Simulation summary

AlSb in F-43m was studied in r²SCAN, where its BTE-calculated LTC along the a axis at room temperature using r2SCAN equals 60.94 W/(m K), its phonon thermal conductivity along b at room temperature from r²SCAN Boltzmann transport calculations equals 60.94 W/(m K), its lattice thermal conductivity along the c axis at room temperature (BTE, r2SCAN) equals 60.94 W/(m K), its mean free path above which phonons carry half of the heat at room temperature (Boltzmann transport, r²SCAN) equals 341.7 nm, its average LTC at room temperature excluding isotope scattering, from r2SCAN Boltzmann transport calculations equals 64.42 W/(m K) and its 4ph scattering rate Γ_4ph normalised by the total rate for heat-carrying modes at room temperature (BTE with r2SCAN force constants) equals 24.1 %. In experiments on it, the thermal conductivity is 60 W/(m K) (298 K, undoped) and the thermal conductivity is 56 W/(m K).

Within LDA, the neutral C self-interstitial in Hf5Ti2C7 in P-1 (simulation box of 42 atoms) is found to have an electronic density of states near the Fermi level (within about 0.4 eV) of 0.171 states/eV per atom.

ZnPbAs2 in I-42d was studied in r²SCAN, where its D_calc equals 6.578 g/cm^3, its average nearest-neighbour interatomic distance equals 2.530 Å, its length of lattice vector a equals 5.949 Å, its cell length c equals 12.05 Å and its mean distance between the lead site and the 4 closest atoms equals 2.720 Å.

K2NiCl4 in P4/mmm was studied in LDA, where its lowest zone-center optical phonon frequency (negative if imaginary) equals 98.20 cm^-1.